## tetragonal InAlP2(101) surface (I-42d), outermost layer half a plane of P, subsurface In, from the bulk band edges
r2SCAN results
CBM depth below vacuum: 3.36 eV